According to r²SCAN, La3Mg3Pd2In (P-62m) has a unit cell volume of 227.0 Å³ and a number of atoms in the cell of 9. At the r2SCAN+U level, magnesium chromium ruthenium oxide (Mg₂CrRuO₆) (R3, #146) shows a unit cell volume (hexagonal axes, Z = 3) of 307.8 Å³. According to HSE, wurtzite aluminum nitride has a unit cell volume of 41.48 Å³, a number of formula units Z of 2 and a volume per atom of 10.37 Å³. At the PET-OMAD-S (machine-learned potential) level, InAl3Sb4 (I-42m) shows a volume of the conventional unit cell (16 atoms) of 485.3 Å³ and a volume per atom of 30.33 Å³. At the GGA-PBEsol level, the Ni-Ag-Sn compound Ni₃Ag₃Sn₂ (Pm, #6) shows a conventional cell volume of 134.5 Å³ and a number of formula units Z of 1. According to r2SCAN+rVV10, PBr₃ (phosphorus tribromide) (Pnma, #62) has a cell volume V of 505.1 Å³ and a number of formula units Z of 4. According to GGA-PBEsol, Tl2PtBr5Cl (I4mm) has a cell volume V of 511.5 Å³, a number of atoms in the cell of 18 and a volume per atom of 28.42 Å³. According to r2SCAN+rVV10, Ta2SiTe4 (P21/c) has a cell volume V of 364.8 Å³ and a number of atoms in the cell of 14. According to PET-MAD-S 1.6 (machine-learned potential), Zn4S3Te (R3m) has a conventional cell volume (hexagonal axes, 24 atoms) of 520.5 Å³. At the HSEsol level, calciotantite (CaTa₄O₁₁) shows a unit-cell volume of 402.6 Å³ and a number of atoms in the cell of 32. According to GGA-PBE, NaFeO₂ (sodium ferrite) (C2/m, #12) has a conventional cell volume (8 atoms) of 87.29 Å³. According to GGA-PBEsol, K2Li2Ba4Ag4Po3Te9 (Pmm2) has a cell volume V (24 atoms) of 728.9 Å³ and a volume per atom of 30.37 Å³. At the GGA-PBEsol level, GeSc₂Te₄ (I4̄m2, #119) shows a cell volume V of 391.1 Å³ and a number of atoms in the cell of 14. At the PET-OMat-S (machine-learned potential) level, the Pt-Au-In compound PtAuIn (Imma, #74) shows a volume of the unit cell (12 atoms) of 258.7 Å³ and a volume per atom of 21.56 Å³. At the r²SCAN level, barium chromium telluride (BaCr₂Te₄) (P1̄, #2) shows a volume of the conventional unit cell (Z = 8) of 1788 Å³. According to SevenNet-0 (machine-learned potential), the La-Zn-Al compound LaZn₂Al₂ (I4/mmm, #139) has a unit-cell volume (Z = 2) of 200.0 Å³. According to r2SCAN+rVV10, TbHoO2Br2 (P4mm) has a cell volume of 119.6 Å³ and a number of atoms in the cell of 6. According to PET-OMAD-S (machine-learned potential), Ge₇Si₂C₃ (P3m1, #156) has a unit cell volume (12 atoms) of 194.3 Å³. According to r2SCAN+rVV10, ordered Cs₀.₅Na₂.₅As (P3̄m1, #164) has a cell volume V (16 atoms) of 472.0 Å³. According to GFN1-xTB (tight binding), hcp elemental silver (P6₃/mmc, #194) has a unit cell volume (2 atoms) of 37.82 Å³. At the GGA-PBEsol level, ordered Hf₀.₂₅Zr₀.₅Ti₀.₂₅O₂ (C2/m, #12) shows a unit cell volume of 288.5 Å³, a number of atoms in the cell of 24 and a volume per atom of 12.02 Å³. At the r²SCAN level, ZnF₂ (zinc difluoride) (I4̄2d, #122) shows a cell volume of 281.8 Å³, a number of formula units Z of 4 and a volume per atom of 23.48 Å³. According to PET-MAD-S 1.6 (machine-learned potential), ordered Ta₀.₅Nb₀.₅P (P3m1, #156) has a cell volume V of 77.54 Å³ and a number of atoms in the cell of 4. According to GGA-PBEsol, Hf₃Si₃N₈ (R3, #146) has a unit cell volume (hexagonal axes, 42 atoms) of 481.6 Å³.